- W₂PtAl₅ [P4/mmm]: MACE-MPA-0 (machine-learned potential) unit cell volume (8 atoms) 120.8 Å³, volume per atom 15.10 Å³
- Pb2SeTe [P3m1]: DFT-PBEsol unit cell volume 154.4 Å³, number of formula units Z 1
- Ba₃Sr₃Mo₂N₈ [P2₁2₁2₁]: DFT-r2SCAN unit cell volume (64 atoms) 1260 Å³, volume per atom 19.68 Å³
- AgLiIn₂Te₄ [Aem2]: PET-OMat-S+D3(BJ) (machine-learned potential) unit cell volume (Z = 4) 1048 Å³
- Sc5Ga3 [I4/mcm]: DFT-r2SCAN unit cell volume (Z = 4) 652.8 Å³, volume per atom 20.40 Å³
- AgBiOS [Pcca]: DFT-r2SCAN unit cell volume 290.1 Å³, number of atoms in the cell 16, volume per atom 18.13 Å³
- K₃Ba₆Bi₂SbO₃ [C2/m]: DFT-HSE06 unit cell volume (30 atoms) 934.5 Å³
- Zr5CN4 [R-3m]: PET-OMAD-S (machine-learned potential) unit cell volume (hexagonal axes) 359.2 Å³, number of atoms in the cell 30
- technetium dioxide [Pbcn]: DFT-r2SCAN unit cell volume (12 atoms) 123.2 Å³
- Mo₂S₂SeTe [P3m1]: MACE-MPA-0+D3(BJ) (machine-learned potential) unit cell volume (6 atoms) 119.1 Å³, volume per atom 19.84 Å³
- Pb2Cu(OH)2Br3 [I41/acd]: r²SCAN+rVV10 unit cell volume 3146 Å³, number of formula units Z 16
- TmFe6Ga6 [Immm]: DFT-PBE unit cell volume 367.4 Å³, number of atoms in the cell 26
- CsNa₂H₃ [Immm]: DFT-PBEsol unit cell volume (Z = 2) 229.0 Å³
- C₅H₃I₂N [Fmm2]: PET-OMat-S+D3(BJ) (machine-learned potential) unit cell volume (44 atoms) 692.8 Å³
- K2SiSb2 [Ibam]: r²SCAN+rVV10 unit cell volume 707.4 Å³, number of atoms in the cell 20
- Ga₃Sc₂AlPN₅ [P3]: DFT-PBEsol unit cell volume 158.9 Å³, number of formula units Z 1
- TaCuAgAl [F4̄3m]: DFT (LDA) unit cell volume 238.4 Å³, number of atoms in the cell 16
- ferrite (iron): DFT-r2SCAN unit cell volume (2 atoms) 23.54 Å³
- HgZn4S2Te3 [Cm]: DFT-r2SCAN unit cell volume 518.0 Å³, number of formula units Z 2
- Ba₂TaTiO₆ [P4/mmm]: DFT-HSE06 unit cell volume (10 atoms) 131.6 Å³
- Gd3In3Si [Imm2]: PET-OMat-S (machine-learned potential) unit cell volume 373.5 Å³, number of atoms in the cell 14, volume per atom 26.68 Å³
- ZrTi₂PtSi₄ [Pm]: DFT-PBE unit cell volume 125.0 Å³, number of atoms in the cell 8
- SnZnSe₂ [P3m1]: DFT-PBEsol unit cell volume 114.4 Å³, number of atoms in the cell 4
- euclase (BeAlSiO₄(OH)): SCAN unit cell volume 310.0 Å³, number of atoms in the cell 36
- niobium carbide [P6̄m2]: TPSS unit cell volume 23.63 Å³, number of formula units Z 1
- Li₂Si₅O₁₁ [P2₁/c]: r²SCAN+rVV10 unit cell volume (Z = 4) 968.4 Å³
- RbAg₃Te₂ [C2/m]: SCAN+rVV10 unit cell volume 411.8 Å³, number of formula units Z 2, volume per atom 34.32 Å³
- GeTi₂O₆ [C2]: rigid-ion Morse (force field) (remark: doubtful) unit cell volume (Z = 2) 332.5 Å³
- Sr4SbTe2Cl [I4/mmm]: mBEEF unit cell volume (Z = 2) 595.4 Å³
- MgCdTe2 [C2/m]: DFT-r2SCAN unit cell volume 437.0 Å³, number of atoms in the cell 16, volume per atom 27.31 Å³
- Lu₂ScGa₉ [P3̄m1]: RPBE unit cell volume 231.1 Å³, number of formula units Z 1
- RaNiO₃ [P6₃/mmc]: r²SCAN+U unit cell volume (10 atoms) 139.9 Å³